Computed values

crystal & symmetry & theory & remark & result & experiment \\
\hline
Han blue (BaCuSi$_{4}$O$_{10}$) & No. 130 & r2SCAN & - & shear modulus μ 30.1 GPa; modulus of elasticity 81.4 GPa; ν 0.35; D$_{calc}$ 3.47 g/cm^3; bulk modulus of elasticity 87.3 GPa; elastic anisotropy index Aᵁ 0.91 & density = 3.52 g/cm³ (effenbergerite, X-ray density) \\
Y$_{3}$GaTe$_{2}$ & No. 71 & r2SCAN+rVV10 & - & avg. Im ε$_{inter}$ for λ from 800 to 2500 nm 18 & - \\
SnV3O9 & Cc & r2SCAN+U & - & elastic tensor component C$_{46}$ 1.2 GPa & - \\
ScCN$_{2}$F & No. 63 & SevenNet-0 (machine-learned potential) & without LO-TO splitting & highest phonon wavenumber at q = 0 (without LO–TO splitting) 2072 cm^-1 & - \\